Simulation summary

According to r²SCAN+rVV10, SnO2(110) [P42/mnm]/CaIr2P2(10-10) [P3221] has a W_sep of 1.80 J m⁻², a minimum distance across the interface d_min of 2.21 Å and an interface dipole potential of 2.48 eV.

According to r2SCAN, Sr5Cu4 (space group P63/mcm) has an unscreened free-electron (Drude) plasma energy of 2.46 eV, a smallest principal Drude plasma energy ħω_p of 2.13 eV, an energy of the lowest-lying plasmon of 5.97 eV, a plasmonic quality factor −ε_1/ε_2 at 633 nm of 1.4, a solar absorptivity of the opaque material of 35 % and a luminous transmittance of a 10 nm thick film of 56 %.

According to r2SCAN, Hf4AgSi4 (space group C2/m) has an avg. Im ε_inter for λ from 800 to 2500 nm of 29.

At the r²SCAN+rVV10 with HSE06 band edges level, a CaIr2P2(0001) [P3221]/RbHoO2(0001) [R-3m] heterostructure (remark: 4f levels left out) shows a valence band discontinuity ΔE_v (positive if higher in CaIr2P2) of 0.53 eV and a conduction band discontinuity ΔE_c (positive if higher in CaIr2P2) of -3.86 eV.

According to r2SCAN, Sc4Hf3TiN8 (space group R-3m) has an average QTAIM atomic volume of Sc of 8.8 Å3, an average QTAIM atomic volume of Hf of 10.6 Å3, an average QTAIM atomic volume of Ti of 8.5 Å3 and an average QTAIM atomic volume of N of 13.0 Å3.

At the HSE06 level, substitutional iron on the gallium site in Ga2GeO5 (space group Cmcm) shows a double donor level (+/2+) above E_v of 0.43 eV, a double donor level (+/2+) below E_c of 4.12 eV, a donor level (0/+) above E_v of 0.94 eV, a donor level (0/+) below E_c of 3.61 eV, an acceptor level (-/0) above E_v of 3.71 eV and an acceptor level (-/0) below E_c of 0.84 eV.

At the r²SCAN+rVV10 level, R-3m RbDyS2(0001) on I4/m Ga2Te5(100) shows a W_sep of 0.26 J m⁻², a minimum distance across the interface d_min of 3.67 Å and an interface dipole potential of -2.94 eV.

At the r²SCAN+SOC level, CoMn (space group Imma) shows an orbital magnetic moment of cobalt with spins along c of 0.052 Bohr magnetons and an orbital contribution to the Co magnetic moment with spins oriented along the a axis of 0.057 Bohr magnetons.